## Ni9Mg2Y in R-3m, no. 166
DFT (r2SCAN) results
relative change in magnetic moment per unit volumetric strain, (dM/M)/(dV/V): 1.40
K: 148 GPa

## CoCd4 in I4/m, no. 87
SevenNet-l3i5 (machine-learned potential) results
lowest optical phonon frequency at Γ (imaginary shown as negative): 59.42 cm^-1

## Sn6Si3Ge in R3m, no. 160, -0.5% uniaxial strain along [11-20]
DFT (PBEsol) results
cell volume per atom: 28.7 Å3/atom

## Al2PtTi3N in Fd-3m, no. 227
DFT (r2SCAN) results
real permittivity ε′ at 633 nm: -3.4
imaginary part of the relative permittivity at 633 nm: 19

## AlCuSeS in I212121, no. 24, H interstitial (H_i)
r2SCAN with HSE06 band edges results
trap level Et − Ev (+/0): 1.07 eV
trap depth Ec − Et (+/0): 1.56 eV
trap level Et − Ev (0/-): 1.13 eV
trap depth Ec − Et (0/-): 1.50 eV

## In3Ir2 in Immm, no. 71
DFT (r2SCAN) results
optical absorption per unit volume of a small spherical particle in water between 400 and 700 nm: 19 μm²/μm³
optical absorption per unit volume of a small spherical particle in water between 700 and 1350 nm: 7.2 μm²/μm³

## MnNiSe2 in P-4m2, no. 115
r2SCAN+rVV10 results
single-layer total magnetization: 3 μB per formula unit
single-layer thickness (outermost atoms, center to center): 2.75 Å
strain ε of the layer when freed from the bulk: -0.2 %
center-to-center distance between adjacent layers in the bulk: 5.22 Å
minimum interatomic separation between neighbouring layers: 3.76 Å

## CdMg4Se5 in P3m1, no. 156
r2SCAN+rVV10 shifted to the HSE06 gap results
computed absorption threshold measured from the band-gap energy: 0.02 eV
direct optical absorption onset E_onset at 10 μm⁻¹: 4.32 eV
direct optical absorption coefficient α at λ = 589 nm: 0.00 per μm
ideal solar cell efficiency for a 0.5 μm thick absorber with direct absorption only: 9.0 %

## PbSn3Te4 in Cmmm, holes
HSE06 with spin–orbit coupling results
S (600 K, doping 1e+18 cm⁻³): 60 uV/K
S (600 K, doping 1e+19 cm⁻³): 147 uV/K
S (600 K, doping 1e+20 cm⁻³): 161 uV/K
S (600 K, doping 1e+21 cm⁻³): 67 uV/K

## CuKCsAs in P21/m, no. 11
r2SCAN+rVV10 results
Vzz at the Cs nucleus: -7.59 ×10²¹ V/m²
electric field gradient asymmetry η at the cesium nucleus: 0.42
magnitude of e²qQ/h at the Cs site: 0.629 MHz
frequency of the uppermost Cs NQR line: 0.132 MHz
Vzz at the K nucleus: -0.47 ×10²¹ V/m²
electric field gradient asymmetry η at the potassium nucleus: 0.85

## ZnNi5Se in P4/mmm, no. 123
DFT (r2SCAN) results
real permittivity ε′ at 633 nm: -13
imaginary part of the relative permittivity at 633 nm: 21

## Ni3Ca2P in R-3m, no. 166
PBEsol+SOC results
D(E) averaged from about 0.2 eV below to about 0.2 eV above EF: 0.543 states/eV per atom

## BiHf8 in I4/mmm, no. 139
DFT (r2SCAN) results
optical absorption per unit volume of a small spherical particle in water between 400 and 700 nm: 14 μm²/μm³
optical absorption per unit volume of a small spherical particle in water between 700 and 1350 nm: 4.4 μm²/μm³

## CrO3H3 in R-3, no. 148
hybrid DFT (HSE06) results
computed smallest direct gap: 4.40 eV

## U2LaK3S6 in C2/m, no. 12
r2SCAN+rVV10 results
magnetic moment per atom: 0.50 Bohr magnetons per atom

## GaLa5Te4 in I4/m, no. 87
r2SCAN+rVV10 results
average La Bader charge: 1.50 e
average Ga Bader charge: -1.85 e
average Te Bader charge: -1.41 e